Q: What does HSE give for Cs4Rb2SbP (space group P-6m2)?
A: The unit cell volume is 394.3 Å³, the number of formula units Z is 1 and the volume per atom is 49.29 Å³.

Q: What does r²SCAN give for tetragonal CsCu₄Se₃ (cesium copper selenide) (space group P4/mmm, tetragonal)?
A: The cell volume V (Z = 1) is 168.9 Å³.

Task: estimate the GGA-PBEsol result for orthorhombic intermetallic ScPtPdCu (space group Pmmm, orthorhombic).
Answer: unit cell volume 58.86 Å³ and number of atoms in the cell 4

Q: What does r²SCAN+U give for Mn3Ti3O8 (space group P21/c)?
A: The unit cell volume is 326.2 Å³ and the number of formula units Z is 2.

Task: estimate the r²SCAN+U result for Ni23OsO24 (space group P-3m1).
Answer: volume of the conventional unit cell 443.5 Å³ and number of atoms in the cell 48

Task: estimate the EAM (force field) result for orthorhombic intermetallic Mo₂CoAg (space group Pmm2, orthorhombic).
Answer: volume of the unit cell 63.41 Å³ and number of formula units Z 1

Task: estimate the r²SCAN+D4 result for cubic BeTe (beryllium telluride) (space group F4̄3m, cubic).
Answer: volume of the unit cell (Z = 4) 179.0 Å³ and volume per atom 22.38 Å³

Q: What does r²SCAN+rVV10 give for monoclinic LaBiOS₂?
A: The unit cell volume is 228.7 Å³ and the number of atoms in the cell is 10.

Task: estimate the HSE result for K3HfZr2Te6 (space group Cm).
Answer: cell volume 747.9 Å³, number of formula units Z 2 and volume per atom 31.16 Å³

Task: estimate the GGA-PBE result for tetragonal intermetallic Pb₂Al (space group I4/mmm, tetragonal).
Answer: unit cell volume 165.9 Å³ and number of atoms in the cell 6

Task: estimate the EAM (force field) result for hexagonal intermetallic TaNiCu (space group P6̄m2, hexagonal).
Answer: unit cell volume (3 atoms) 40.01 Å³ and volume per atom 13.34 Å³

Q: What does r²SCAN give for cubic double perovskite Ba₂YRuO₆?
A: The unit-cell volume (40 atoms) is 582.8 Å³ and the volume per atom is 14.57 Å³.

Task: estimate the r²SCAN+U result for cubic Rb₂UPuO₆ (rubidium uranium plutonium oxide) (space group Fm3̄m, cubic).
Answer: unit cell volume (Z = 4) 653.6 Å³

Task: estimate the LDA result for L12 Ni₃Fe.
Answer: cell volume V 41.02 Å³ and number of formula units Z 1

Task: estimate the SevenNet-0 (machine-learned potential) result for monoclinic TiGeN₂O (space group Cc, monoclinic).
Answer: cell volume V (Z = 4) 316.6 Å³

Q: What does r²SCAN give for K2NiF4-type Rb₂MgF₄?
A: The unit-cell volume (Z = 2) is 226.4 Å³.